[DFT (r2SCAN)] cubic ScCoRuSi in F-43m: colour CIELAB (L*) = 72, colour CIELAB (a*) = 10, colour CIELAB (b*) = 0.00, colour CIELAB (C*) = 10
[DFT (r2SCAN)] Pd2ZnIn2 in P-3m1: colour CIELAB (L*) = 76, colour CIELAB (a*) = -1, colour CIELAB (b*) = -4, colour CIELAB (C*) = 4
[DFT (r2SCAN)] monoclinic Zr2Pd3Pt4 in C2/m: colour CIELAB (L*) = 79, colour CIELAB (a*) = 1, colour CIELAB (b*) = 2, colour CIELAB (C*) = 2
[DFT (r2SCAN)] hexagonal Ca3AgAl3Si2 in P-62m: colour CIELAB (L*) = 81, colour CIELAB (a*) = -2, colour CIELAB (b*) = 4, colour CIELAB (C*) = 4
[DFT (r2SCAN)] HoPdIn in P-62m: colour CIELAB (L*) = 75, colour CIELAB (a*) = -2, colour CIELAB (b*) = -2
[DFT (r2SCAN)] monoclinic Hf2IrPd in C2/m: colour CIELAB (L*) = 76, colour CIELAB (a*) = -1, colour CIELAB (b*) = 4, colour CIELAB (C*) = 4
[DFT (r2SCAN)] Fe3Co5 in Cmmm: colour CIELAB (L*) = 77, colour CIELAB (a*) = 0.00, colour CIELAB (b*) = 2, colour CIELAB (C*) = 2
[DFT (r2SCAN)] hexagonal Sc4AlN2S in P-6m2: colour CIELAB (L*) = 70, colour CIELAB (a*) = -5, colour CIELAB (b*) = 3, colour CIELAB (C*) = 5
[DFT (r2SCAN)] tetragonal Y2MgPt2 in P4/mbm: colour CIELAB (L*) = 77, colour CIELAB (a*) = 6, colour CIELAB (b*) = 7, colour CIELAB (C*) = 9
[DFT (r2SCAN)] cubic ordered Sr0.75Ca0.25Au in Im-3m: colour CIELAB (L*) = 71, colour CIELAB (a*) = 14, colour CIELAB (b*) = 24, colour CIELAB (C*) = 28
[DFT (r2SCAN)] orthorhombic Y4PdCu3 in Pmm2: colour CIELAB (L*) = 79, colour CIELAB (a*) = 1, colour CIELAB (b*) = 11, colour CIELAB (C*) = 12
[DFT (r2SCAN)] orthorhombic La3Ga4Ge4 in Immm: colour CIELAB (L*) = 80, colour CIELAB (a*) = 0.00, colour CIELAB (b*) = 5, colour CIELAB (C*) = 5